Simulation summary

Formula & Symmetry & Method & Result \\
\hline
HfVGa & I4/mmm, #139 & DFT (r2SCAN) & Hf 5d orbital occupancy per atom 3.0; normalized first moment of the occupied Hf 5d projected density of states about E$_{F}$ -1.71 eV; V 3d orbital occupancy per atom 3.9; normalized first moment of the occupied V 3d projected density of states about E$_{F}$ -1.57 eV; Ga 4s orbital occupancy per atom 1.1; normalized first moment of the occupied Ga 4s projected density of states about E$_{F}$ -6.88 eV \\
GdPdSb & P63mc & DFT (r2SCAN) & Gd 5d orbital occupancy per atom 2.1; normalized first moment of the occupied Gd 5d projected density of states about E$_{F}$ -3.03 eV; Gd 4f orbital occupancy per atom 7.1; normalized first moment of the occupied Gd 4f projected density of states about E$_{F}$ -5.91 eV; Pd 4d orbital occupancy per atom 9.3; normalized first moment of the occupied Pd 4d projected density of states about E$_{F}$ -3.55 eV \\
Ca$_{2}$Ag$_{2}$Ga & Immm, #71 & DFT (r2SCAN) & Ag 4d orbital occupancy per atom 9.8; normalized first moment of the occupied Ag 4d projected density of states about E$_{F}$ -5.20 eV; Ga 4s orbital occupancy per atom 1.6; normalized first moment of the occupied Ga 4s projected density of states about E$_{F}$ -6.06 eV; Ga 4p orbital occupancy per atom 3.3; normalized first moment of the occupied Ga 4p projected density of states about E$_{F}$ -1.75 eV \\
La$_{3}$Mg$_{2}$Pt$_{2}$AuIn & Amm2, #38 & DFT (r2SCAN) & Au 5d orbital occupancy per atom 9.6; normalized first moment of the occupied Au 5d projected density of states about E$_{F}$ -5.13 eV; In 5s orbital occupancy per atom 1.3; normalized first moment of the occupied In 5s projected density of states about E$_{F}$ -5.59 eV; In 5p orbital occupancy per atom 2.3; normalized first moment of the occupied In 5p projected density of states about E$_{F}$ -2.26 eV \\
La2MgGa4Al3 & P-4m2 & DFT (r2SCAN) & Ga 4p orbital occupancy per atom 2.4; normalized first moment of the occupied Ga 4p projected density of states about E$_{F}$ -3.06 eV; Al 3p orbital occupancy per atom 2.1; normalized first moment of the occupied Al 3p projected density of states about E$_{F}$ -3.82 eV \\
Rb$_{2}$MnSnTe$_{4}$ & Fddd, #70 & r2SCAN+rVV10 & Rb 4p orbital occupancy per atom 6.0; occupied Rb 4p band centre relative to the VBM -11.27 eV; Mn 3d orbital occupancy per atom 5.4; occupied Mn 3d band centre relative to the VBM -2.90 eV; Sn 5s orbital occupancy per atom 1.4; occupied Sn 5s band centre relative to the VBM -7.85 eV \\
TiPd$_{3}$In & C2/c, #15 & DFT (r2SCAN) & Ti 3d orbital occupancy per atom 2.7; normalized first moment of the occupied Ti 3d projected density of states about E$_{F}$ -2.12 eV; Pd 4d orbital occupancy per atom 9.3; normalized first moment of the occupied Pd 4d projected density of states about E$_{F}$ -3.33 eV; In 5s orbital occupancy per atom 1.1; normalized first moment of the occupied In 5s projected density of states about E$_{F}$ -6.50 eV \\
MgTaRhIr & I-4m2 & DFT (r2SCAN) & Ta 5d orbital occupancy per atom 3.9; normalized first moment of the occupied Ta 5d projected density of states about E$_{F}$ -3.67 eV; Rh 4d orbital occupancy per atom 8.4; normalized first moment of the occupied Rh 4d projected density of states about E$_{F}$ -3.35 eV; Ir 5d orbital occupancy per atom 8.1; normalized first moment of the occupied Ir 5d projected density of states about E$_{F}$ -3.63 eV \\
AgSbBr$_{6}$ & P4$_{2}$/m, #84 & r2SCAN+rVV10 & Ag 4d orbital occupancy per atom 9.9; occupied Ag 4d band centre relative to the VBM -2.03 eV; Sb 5s orbital occupancy per atom 1.4; occupied Sb 5s band centre relative to the VBM -10.30 eV; Sb 5p orbital occupancy per atom 2.4; Br 4p orbital occupancy per atom 5.3 \\
Ba$_{2}$Cu$_{4}$InGe$_{3}$ & P$\bar{4}$m2, #115 & DFT (r2SCAN) & In 5p orbital occupancy per atom 2.4; normalized first moment of the occupied In 5p projected density of states about E$_{F}$ -2.90 eV; Ge 4s orbital occupancy per atom 1.6; normalized first moment of the occupied Ge 4s projected density of states about E$_{F}$ -8.22 eV; Ge 4p orbital occupancy per atom 3.5; normalized first moment of the occupied Ge 4p projected density of states about E$_{F}$ -2.39 eV \\
C7H17NO7S & P-1 & r2SCAN+rVV10 & N 2p orbital occupancy per atom 3.6; occupied N 2p band centre relative to the VBM -6.94 eV; S 3p orbital occupancy per atom 1.4; occupied S 3p band centre relative to the VBM -5.95 eV \\
Rb2PdI2Br2 & #25 & r2SCAN+rVV10 & Br 4p orbital occupancy per atom 5.5; occupied Br 4p band centre relative to the VBM -2.07 eV \\
Sc$_{4}$Mg$_{3}$In & R$\bar{3}$m, #166 & DFT (r2SCAN) & Sc 3d orbital occupancy per atom 2.0; normalized first moment of the occupied Sc 3d projected density of states about E$_{F}$ -1.05 eV; In 5s orbital occupancy per atom 1.3; normalized first moment of the occupied In 5s projected density of states about E$_{F}$ -5.88 eV; In 5p orbital occupancy per atom 3.2; normalized first moment of the occupied In 5p projected density of states about E$_{F}$ -2.11 eV \\
PdZn2In & P63/mmc & DFT (r2SCAN) & In 5p orbital occupancy per atom 2.7; normalized first moment of the occupied In 5p projected density of states about E$_{F}$ -3.46 eV \\
La6As3P2Se & C2/m & r2SCAN+rVV10 & La 5d orbital occupancy per atom 1.9; La 4f orbital occupancy per atom 0.2; normalized first moment of the occupied La 4f projected density of states about E$_{F}$ -2.00 eV; As 4s orbital occupancy per atom 1.5; normalized first moment of the occupied As 4s projected density of states about E$_{F}$ -10.22 eV; As 4p orbital occupancy per atom 3.8 \\
Y4Sc2Zn3C3 & C2/c & DFT (r2SCAN) & Y 4d orbital occupancy per atom 2.1; Sc 3d orbital occupancy per atom 1.8; Zn 3d orbital occupancy per atom 10; normalized first moment of the occupied Zn 3d projected density of states about E$_{F}$ -7.22 eV; C 2p orbital occupancy per atom 3.4; normalized first moment of the occupied C 2p projected density of states about E$_{F}$ -2.06 eV \\